{"formula": "scandium(III) selenide", "sg": "R-3, #148", "xc": "r²SCAN", "theoretical band gap [eV]": 1.31, "measured": "Sc2Se3 (Fddd): band gap = 2.13 eV"}